Computed values

We ran r2SCAN on La3Mn2Fe2Si4 [I-4m2] and found that its volume is 19.9 Å³ per atom. We ran PBEsol on ZrMoNb2N4 [P-6m2] and found that its bulk modulus is 324 GPa. We ran VASP (PBEsol with hybrid band edges) on 50% GaSb-alloyed GaAs:Zn (N_Zn = 10^19.3 cm⁻³, T$_{growth}$ = 550 °C, anion share = 0.3) and found that its log10 of the holes per cm³ is 19.30, its acceptor level is 0.0165 eV, its log10 of the compensating charge per cm³ is 14.24, its log10 of the solubility per cm³ is 19.58 and its supersaturation is -0.100 eV. We ran r2SCAN+rVV10 on NaBeBO$_3$ [C2/m] and found that its net magnetic moment is 0.00 μB per atom. When zabuyelite (Li$_2$CO$_3$) [C2/c] is calculated with r2SCAN+rVV10, the density is 2.16 g/cm³, the energy above competing phases is -236 meV/atom and the cohesive energy is 5.30 eV/atom. Experimentally, Li2CO3 (C2/c) has a density of 2.111 g/cm³ (monoclinic). When Hf2FeCo2Si [Cmcm] is calculated with r2SCAN, the density is 11.25 g/cm³, the cohesive energy is 5.75 eV/atom and the states at Fermi level is 0.489 per eV per atom. When In4GeO4 [I-4] is calculated with r2SCAN, the formation energy is -1.11 eV per atom. When a (001)-oriented film of LuBi (≈12 Å thick, Bi → P substitution at the outermost Bi sites) is calculated with PBE, the mean distance to the nearest neighbour is 2.830 Å, the height between the outermost atoms is 9.037 Å and the distance from a replaced site to the nearest atom of the rest of the film is 2.679 Å. When 2H-SnS$_2$ [P$\bar{3}$m1] (biaxial ε$_∥$ = -2%, (0001) plane) is calculated with r2SCAN+D3(BJ), the hole mass (harmonic mean over directions) is 0.556 m_e, the energy relative to the unstrained cell is 10.04 meV/atom and the mean in-plane stress, positive in tension is -3.612 GPa. We ran r2SCAN+U+rVV10 on LiMnTiI$_6$ [R3] and found that its formation energy is -1.01 eV per atom. When SrMg$_2$Sb$_2$ [P$\bar{3}$m1] ((0001) plane strained biaxially by +2%, remaining dimensions unchanged) is calculated with PET-OMat-S+D3(BJ) (machine-learned potential), the energy relative to the unstrained cell is 7.502 meV/atom and the mean in-plane stress, positive in tension is 1.936 GPa. When BiCdO$_3$ [R3] is calculated with HSE06, the calculated band gap is 1.58 eV. When Sr$_3$Fe$_2$W$_2$O$_{12}$ [R3] is calculated with r2SCAN+U, the largest atomic moment is 4.00 μB, the magnetisation is 0.00 T and the lead of parallel spins over the best other order is -30 meV per magnetic atom. When Sc$_3$Co$_2$NiC$_3$ [Cccm] (non-spin-polarized) is calculated with r2SCAN, the formation energy is -0.38 eV per atom. When BGaAl$_2$N$_4$ [I$\bar{4}$] is calculated with LDA, the hole mass (harmonic mean over directions) is 0.625 m_e. We ran PBEsol+D3 on a neutral vacancy on the aluminum sublattice (site 1 of 2) in GaAlAs$_2$ [P3m1] (+2.4% biaxial (0001) strain, 32-atom supercell, elemental reference states) (remark: doubtful: it includes the strain energy of another functional's geometry) and found that its formation energy is 3.90 eV.